DFT results

compound  space group  method  λ_dip (reflectance) [nm]  reflectivity at the dip wavelength [%]
In2Mg3Pd2  #166  DFT (r2SCAN)  650  57